Compound	Space group	System	Method	Remark	Result
Rb2AgNbS4	Fddd, #70	Nb(Ag)	r2SCAN+rVV10 with HSE06 band edges	-	ZPL energy for electron capture by the +1 charge state 1.85 eV; lattice relaxation energy for electron capture by the +1 charge state 0.24 eV; vertical emission energy for radiative electron capture by the +1 state 1.62 eV; emission linewidth at 300 K for electron capture by the +1 charge state 0.26 eV
Mg2CdSe3	Cc, #9	Se(Cd)	r2SCAN+rVV10 with HSE06 band edges	-	ZPL energy for electron capture by the +1 charge state 2.04 eV; lattice relaxation energy for electron capture by the +1 charge state 0.66 eV; avg. phonon energy (e⁻ capture at q = +1) 24 meV; classical barrier for nonradiative electron capture in the +1 charge state 0.72 eV; vertical emission energy for radiative electron capture by the +1 state 1.38 eV; emission linewidth at 300 K for electron capture by the +1 charge state 0.45 eV
BaGeOF4	Pbcm, #57	Sb(Ge)	r2SCAN with HSE06 band edges	-	zero-phonon transition energy for hole capture by the q = -1 defect 3.82 eV; structural relaxation energy after a defect of charge -1 captures a hole 1.77 eV; mean energy of the phonons coupled to hole capture by a centre of charge -1 53 meV; Huang–Rhys factor (lower bound) for hole capture in the -1 charge state 33.0; classical hole capture barrier (q = -1) 0.60 eV; luminescence peak if a centre of charge -1 captures a hole radiatively 2.06 eV
BeSeO3·H2O	P212121	N on O's site, site 4a at 0.09 0.09 0.08	r2SCAN with HSE06 band edges	-	ZPL energy for electron capture by the 0 charge state 4.28 eV; lattice relaxation energy for electron capture by the 0 charge state 1.70 eV; avg. phonon energy (e⁻ capture at q = 0) 100 meV; Huang–Rhys factor S (lower bound, electron capture, q = 0) 17.1; classical barrier for nonradiative electron capture in the 0 charge state 0.98 eV; vertical emission energy for radiative electron capture by the 0 state 2.59 eV
Zr5Ti7O24	Pc, #7	V(O), on the 2a site, fractional coordinates 0.06, 0.34, 0.33	r2SCAN with HSE06 band edges	further charges may be stable	zero-phonon transition energy for hole capture by the q = +1 defect 3.61 eV; structural relaxation energy after a defect of charge +1 captures a hole 0.91 eV; mean energy of the phonons coupled to hole capture by a centre of charge +1 67 meV; Huang–Rhys factor (lower bound) for hole capture in the +1 charge state 13.5; classical hole capture barrier (q = +1) 2.02 eV; luminescence peak if a centre of charge +1 captures a hole radiatively 2.70 eV
enargite-type Cu3PS4	-	Zn(Cu), on the 2a site, fractional coordinates 0, 0.15, 0	r2SCAN with HSE06 band edges	-	zero-phonon transition energy for hole capture by the q = 0 defect 1.69 eV; structural relaxation energy after a defect of charge 0 captures a hole 0.29 eV; mean energy of the phonons coupled to hole capture by a centre of charge 0 36 meV; Huang–Rhys factor (lower bound) for hole capture in the 0 charge state 8.1; classical hole capture barrier (q = 0) 1.65 eV; luminescence peak if a centre of charge 0 captures a hole radiatively 1.39 eV
Hf3SiO8	I-42m, #121	Sm(Hf), on the 2a site, fractional coordinates 0, 0, 0	r2SCAN with HSE06 band edges	-	ZPL energy for electron capture by the 0 charge state 5.36 eV; lattice relaxation energy for electron capture by the 0 charge state 1.21 eV; avg. phonon energy (e⁻ capture at q = 0) 54 meV; classical barrier for nonradiative electron capture in the 0 charge state 3.56 eV; vertical emission energy for radiative electron capture by the 0 state 4.15 eV; emission linewidth at 300 K for electron capture by the 0 charge state 0.68 eV
CaSnO3	Pnma, #62	Al(Sn)	r2SCAN with HSE06 band edges	-	ZPL energy for electron capture by the 0 charge state 2.86 eV; lattice relaxation energy for electron capture by the 0 charge state 1.07 eV; avg. phonon energy (e⁻ capture at q = 0) 58 meV; Huang–Rhys factor S (lower bound, electron capture, q = 0) 18.7; classical barrier for nonradiative electron capture in the 0 charge state 0.75 eV; vertical emission energy for radiative electron capture by the 0 state 1.79 eV
Sr3BN3	P4/mmm, #123	N(i)	r2SCAN with HSE06 band edges	-	zero-phonon transition energy for hole capture by the q = -1 defect 0.74 eV; structural relaxation energy after a defect of charge -1 captures a hole 0.60 eV; mean energy of the phonons coupled to hole capture by a centre of charge -1 82 meV; Huang–Rhys factor (lower bound) for hole capture in the -1 charge state 7.4; classical hole capture barrier (q = -1) 0.01 eV
UO2Cl2	Pnma	interstitial Cl	r2SCAN with HSE06 band edges	further charges may be stable	zero-phonon transition energy for hole capture by the q = -1 defect 1.88 eV
AgAl3As2Se2	P-4m2, #115	O(As)	r2SCAN with HSE06 band edges	-	zero-phonon transition energy for hole capture by the q = 0 defect 1.21 eV; structural relaxation energy after a defect of charge 0 captures a hole 0.51 eV; mean energy of the phonons coupled to hole capture by a centre of charge 0 32 meV; Huang–Rhys factor (lower bound) for hole capture in the 0 charge state 16.0; classical hole capture barrier (q = 0) 0.24 eV; luminescence peak if a centre of charge 0 captures a hole radiatively 0.70 eV
Cd2ZnTe2Se	Cmc2_1, #36	F(Te)	r2SCAN+rVV10 with HSE06 band edges	-	ZPL energy for electron capture by the 0 charge state 0.94 eV; lattice relaxation energy for electron capture by the 0 charge state 0.80 eV; avg. phonon energy (e⁻ capture at q = 0) 10 meV; Huang–Rhys factor S (lower bound, electron capture, q = 0) 83.7; classical barrier for nonradiative electron capture in the 0 charge state 0.01 eV
delta′-SrSiO3	P2_1/c, #14	Si(i)	r2SCAN with HSE06 band edges	-	zero-phonon transition energy for hole capture by the q = +1 defect 4.31 eV; structural relaxation energy after a defect of charge +1 captures a hole 1.53 eV; mean energy of the phonons coupled to hole capture by a centre of charge +1 60 meV; classical hole capture barrier (q = +1) 1.27 eV; luminescence peak if a centre of charge +1 captures a hole radiatively 2.79 eV; PL FWHM (300 K, hole capture, initial charge +1) 0.79 eV
Sr2RhSbO6	P2_1/c, #14	Rh(Sr)	r2SCAN with HSE06 band edges	-	zero-phonon transition energy for hole capture by the q = 0 defect 1.33 eV; classical hole capture barrier (q = 0) 0.08 eV
Ge4Se3S	P-1, #2	F(Se), Wyck. 2i, x/a = 0.3, y/b = 0.81, z/c = 0.85	r2SCAN+rVV10 with HSE06 band edges	-	zero-phonon transition energy for hole capture by the q = -1 defect 0.78 eV; structural relaxation energy after a defect of charge -1 captures a hole 0.20 eV; mean energy of the phonons coupled to hole capture by a centre of charge -1 17 meV; Huang–Rhys factor (lower bound) for hole capture in the -1 charge state 11.4; classical hole capture barrier (q = -1) 0.43 eV; luminescence peak if a centre of charge -1 captures a hole radiatively 0.58 eV
LiTiF5	C2/c, #15	Nb(Ti)	r2SCAN with HSE06 band edges	further charges may be stable	zero-phonon transition energy for hole capture by the q = 0 defect 5.12 eV; structural relaxation energy after a defect of charge 0 captures a hole 1.37 eV; mean energy of the phonons coupled to hole capture by a centre of charge 0 74 meV; Huang–Rhys factor (lower bound) for hole capture in the 0 charge state 18.6; luminescence peak if a centre of charge 0 captures a hole radiatively 3.75 eV
beta-Si3N4	-	Ce(Si)	DD-RSH-CAM	-	zero-phonon transition energy for hole capture by the q = -1 defect 3.72 eV; structural relaxation energy after a defect of charge -1 captures a hole 0.86 eV; mean energy of the phonons coupled to hole capture by a centre of charge -1 104 meV; Huang–Rhys factor (lower bound) for hole capture in the -1 charge state 8.3; classical hole capture barrier (q = -1) 2.39 eV; luminescence peak if a centre of charge -1 captures a hole radiatively 2.86 eV
Pb2O3	P2_1/c, #14	C(O), 4e site (0.06, 0.07, 0.36)	r2SCAN with HSE06 band edges	further charges may be stable	zero-phonon transition energy for hole capture by the q = -1 defect 1.17 eV; structural relaxation energy after a defect of charge -1 captures a hole 0.41 eV; mean energy of the phonons coupled to hole capture by a centre of charge -1 54 meV; classical hole capture barrier (q = -1) 0.35 eV; luminescence peak if a centre of charge -1 captures a hole radiatively 0.76 eV; PL FWHM (300 K, hole capture, initial charge -1) 0.40 eV
BaBiSbO6	P-31c, #163	K(Ba)	r2SCAN with HSE06 band edges	further charges may be stable	ZPL energy for electron capture by the 0 charge state 2.29 eV; lattice relaxation energy for electron capture by the 0 charge state 1.05 eV; avg. phonon energy (e⁻ capture at q = 0) 49 meV; Huang–Rhys factor S (lower bound, electron capture, q = 0) 21.5; classical barrier for nonradiative electron capture in the 0 charge state 0.36 eV; vertical emission energy for radiative electron capture by the 0 state 1.23 eV
N-Nb2O5	-	V(O), Wyck. 4i, x/a = 0.3, y/b = 0, z/c = 0.78	r2SCAN with HSE06 band edges	further charges may be stable; By its imaginary polar vibration the perfect crystal would distort at 0 K, and these numbers are for the undistorted form	zero-phonon transition energy for hole capture by the q = +1 defect 2.30 eV; structural relaxation energy after a defect of charge +1 captures a hole 0.95 eV; mean energy of the phonons coupled to hole capture by a centre of charge +1 80 meV; Huang–Rhys factor (lower bound) for hole capture in the +1 charge state 11.8; luminescence peak if a centre of charge +1 captures a hole radiatively 1.35 eV
rutile SnO2	-	Al(Sn)	HSE06	-	ZPL energy for electron capture by the 0 charge state 2.13 eV; lattice relaxation energy for electron capture by the 0 charge state 1.33 eV; avg. phonon energy (e⁻ capture at q = 0) 54 meV; Huang–Rhys factor S (lower bound, electron capture, q = 0) 24.5; classical barrier for nonradiative electron capture in the 0 charge state 0.12 eV; vertical emission energy for radiative electron capture by the 0 state 0.79 eV
LaSb3Te6	P2_1/m, #11	Te(i)	r2SCAN+rVV10 with HSE06 band edges	-	ZPL energy for electron capture by the +2 charge state 0.54 eV; lattice relaxation energy for electron capture by the +2 charge state 0.42 eV
Bi7Ta3O18	P1	F on O's site, site 1a at 0.32 0.47 0.93	r2SCAN with HSE06 band edges	-	zero-phonon transition energy for hole capture by the q = 0 defect 3.10 eV; structural relaxation energy after a defect of charge 0 captures a hole 1.25 eV; mean energy of the phonons coupled to hole capture by a centre of charge 0 40 meV; Huang–Rhys factor (lower bound) for hole capture in the 0 charge state 31.8; classical hole capture barrier (q = 0) 0.68 eV; luminescence peak if a centre of charge 0 captures a hole radiatively 1.84 eV
Ga7AlSb8	F-43m, #216	vanadium substituting for Ga, Wyckoff position 24g (0.0, 0.25, 0.25)	r2SCAN+rVV10 with HSE06 band edges	further charges may be stable	zero-phonon transition energy for hole capture by the q = -1 defect 0.71 eV; structural relaxation energy after a defect of charge -1 captures a hole 0.12 eV; mean energy of the phonons coupled to hole capture by a centre of charge -1 14 meV; Huang–Rhys factor (lower bound) for hole capture in the -1 charge state 8.6; classical hole capture barrier (q = -1) 0.71 eV; luminescence peak if a centre of charge -1 captures a hole radiatively 0.59 eV